Al11As7Te6 (F-43m, no. 216); HSE06 hybrid DFT; computed least direct gap 2.12 eV; computed band gap with spin-orbit coupling 1.82 eV; density 4.04 g/cm³; energy above competing phases 34 meV/atom
C3CdCsN3S3 (P21/c, no. 14); HSE06 hybrid DFT; computed least direct gap 4.20 eV; computed band gap with spin-orbit coupling 4.20 eV
Hf2S6Ti (C2/m, no. 12); HSE06 hybrid DFT; computed least direct gap 1.34 eV; computed band gap with spin-orbit coupling 1.28 eV; computed least direct gap with spin-orbit coupling 1.31 eV
AuBaScTe3 (Pnma, no. 62); HSE06 hybrid DFT; computed least direct gap 0.87 eV; computed band gap with spin-orbit coupling 0.73 eV; computed least direct gap with spin-orbit coupling 0.73 eV
AgLa5S8 (I-4, no. 82); r2SCAN meta-GGA; computed least direct gap 2.31 eV
AlBa2NaP3 (C2/m, no. 12); HSE06 hybrid DFT; computed least direct gap 0.85 eV; computed band gap with spin-orbit coupling 0.85 eV
Nd2Ti2O5S2 (I4/mmm); HSE06 hybrid DFT (remark: 4f levels left out); computed least direct gap 2.02 eV
C16H13IN2S (P-1, no. 2); HSE06 hybrid DFT; computed least direct gap 3.51 eV; computed band gap with spin-orbit coupling 3.21 eV; computed least direct gap with spin-orbit coupling 3.27 eV
AmO4Rb4 (C2/m, no. 12); HSE06 hybrid DFT; computed least direct gap 1.26 eV
AcCIN2 (P21/m, no. 11); r2SCAN meta-GGA; computed least direct gap 3.23 eV; computed band gap with spin-orbit coupling 3.02 eV
C6H9Cl3O3 (P21, no. 4); r²SCAN+rVV10; computed least direct gap 4.95 eV
Mg3MoO6 (R-3, no. 148); HSE06 hybrid DFT; computed least direct gap 3.94 eV; computed band gap with spin-orbit coupling 3.81 eV